PET-MAD-S 1.6 (machine-learned potential) run on Ti8Cd3Cu (space group C2/m) finished: unit-cell volume (24 atoms) = 417.5 Å³
r²SCAN run on Na3ScO2(N3)2 (space group C2/m) finished: unit-cell volume (Z = 2) = 290.2 Å³
LDA run on half-Heusler NaCdAs finished: unit-cell volume (12 atoms) = 264.5 Å³, volume per atom = 22.04 Å³
PET-OMat-S (machine-learned potential) run on LuYO3 (space group P3m1) finished: unit-cell volume (Z = 1) = 66.07 Å³